DFT-r2SCAN run on LiMoO3 (Im-3) finished: enthalpy of formation = -2.18 eV atom⁻¹
DFT-PBE run on TaRuP (Pnma) finished: enthalpy of formation = -0.79 eV atom⁻¹
DFT-r2SCAN run on SrGa2AsH2 (P1) finished: enthalpy of formation = -0.50 eV atom⁻¹
DFT-r2SCAN run on Au2MnGa (I4/mmm) finished: enthalpy of formation = -0.22 eV atom⁻¹
DFT-PBE run on BiSbS3, sheet finished: enthalpy of formation = -0.28 eV atom⁻¹
r2SCAN+rVV10 run on PbInI5 (I-4) finished: enthalpy of formation = -0.61 eV atom⁻¹
DFT-r2SCAN run on CsCuThS3 (Cmcm) finished: enthalpy of formation = -1.72 eV atom⁻¹
DFT-r2SCAN run on fluorite-type PtGa2 finished: enthalpy of formation = -0.63 eV atom⁻¹